First-principles data

SnGe11 in P31m | HSE06 | calculated widest band gap in the vicinity of the Fermi level 0.369 eV | calculated highest occupied to lowest unoccupied eigenvalue gap 0.369 eV
TaWB2 in Pmc21 | r²SCAN | E_form -0.63 eV per atom
Mg0.875Hg0.125S/Ga0.8125In0.1875P, pseudomorphic on GaAs(110) | HSE06 + SOC (remark: this method failed a lab check: barrier for electrons) | CBM of Ga0.8125In0.1875P relative to Mg0.875Hg0.125S 0.168 eV
Y3InN in Pm-3m | r²SCAN | rigidity modulus 70 GPa | E 167 GPa
Ba4InTaO8 in Cmmm, at 300 K | r²SCAN | κ_L,a 3.6 W/m·K | b-axis lattice thermal conductivity 2.7 W/m·K | lattice thermal conductivity κ_l in the c direction 3.4 W/m·K
arsenic telluride in P21/c | r2SCAN+rVV10 | volumetric mass density 5.74 g/cm³ | energy above the convex hull of competing phases 23 meV per atom | cohesive energy 2.71 eV per atom [experiment: density 6.1 g/cm³; As2Te3 (C2/m): cohesive energy 2.64 eV per atom (heats of formation)]
Na2Co3Cl8 in R-3m | r2SCAN+U | calculated E_g 3.24 eV
Mg5NiAg4 in P4/mmm | r²SCAN (remark: metallic, and in good metals electrons carry most of the heat) | K/μ 2.44 | compressional wave velocity 4.42 km s⁻¹ | transverse sound velocity 2.28 km s⁻¹ | Debye velocity 2.55 km s⁻¹ | T_Debye 294 K | theoretical minimum κ_L 0.75 W/m·K
Rb3TlCl4 in I4/mmm | r²SCAN | one-third of the trace of the high-frequency dielectric tensor 2.650 | isotropically averaged refractive index n(λ → ∞) 1.628 | optical anisotropy Δn (n_e − n_o) -0.021
ScAu2Zn2Ga2 in R-3m | r²SCAN | ρλ product along the least favorable axis 16.6 ×10⁻¹⁶ Ω m²
LaCuPO in P4/nmm | r²SCAN | ω_p 3.41 eV | root mean square (RMS) electron velocity on the Fermi surface 4.60 ×10⁵ m/s | electrical resistivity times electron MFP 20.0 ×10⁻¹⁶ Ω m² | minimum plasma energy ħω_p 0.65 eV | maximum plasma energy ħω_p 4.15 eV | ρλ along the most favorable axis 13.6 ×10⁻¹⁶ Ω m²
KCuCdS2 in P2/c | r2SCAN+rVV10 | E_above_hull 16 meV per atom | cohesive energy 3.35 eV per atom | volumetric mass density 3.84 g/cm³
Y3Sb5O12 in I-43m | r²SCAN | E_form -2.41 eV per atom
shannonite (dilead oxycarbonate), neutral O vacancy, site 4a at 0.04 0.82 0.07, O-rich | r²SCAN | ΔE_f without atomic relaxation 3.94 eV | net magnetic moment change Δμ 0.0 μB
Sr2RhAu in P21/m | r²SCAN | mean atoms-in-molecules (AIM) charge on Sr 1.30 e | mean atoms-in-molecules (AIM) charge on Rh -1.36 e | mean atoms-in-molecules (AIM) charge on Au -1.24 e
P-4m2 HgCdTe2(001) [zincblende (100)] covered by P-4m2 CdZnTe2(001) [zincblende (100)], fit 2 | r2SCAN+rVV10 | interfacial work of separation 1.41 J/m2 | distance between the closest film and substrate atoms 2.81 Å | interface dipole energy 0.08 eV
skutterudite rhodium triphosphide | r²SCAN | reflectivity for light of wavelength 450 nm 47 % | reflectivity for light of wavelength 550 nm 44 % | reflectivity for light of wavelength 633 nm 42 % | reflectivity for light of wavelength 650 nm 41 %
C13H14Cl2SiZr in P-1 | r2SCAN+rVV10 | E_above_hull 156 meV per atom | cohesive energy 4.95 eV per atom | volumetric mass density 1.80 g/cm³
cesium lithium chromate in P21/c | r²SCAN | K/μ 2.75 | compressional wave velocity 3.58 km s⁻¹ | transverse sound velocity 1.77 km s⁻¹ | Debye velocity 1.99 km s⁻¹ | T_Debye 228 K | theoretical minimum κ_L 0.59 W/m·K
RbTiTe2 in C2/c | r2SCAN+rVV10 | mean atoms-in-molecules (AIM) charge on Rb 0.82 e | mean atoms-in-molecules (AIM) charge on Ti 1.37 e | mean atoms-in-molecules (AIM) charge on Te -1.09 e
In4AlP4Sb in Imm2 | r²SCAN | frequency of the lowest Γ-point optical mode (negative values denote imaginary frequencies) 39.22 cm^-1
CsRbGeSe2S in C2/m | r2SCAN+rVV10 | E_above_hull 1 meV per atom | cohesive energy 3.44 eV per atom | volumetric mass density 3.90 g/cm³
LaPt2Zn4 in P42/mnm | r²SCAN | width of the hyperbolic frequency range 0.00 eV | interband ε_2 averaged over 800–2500 nm 36
Te2SO7 in Pmn21 | r2SCAN and r2SCAN+rVV10 | static dielectric constant 18.2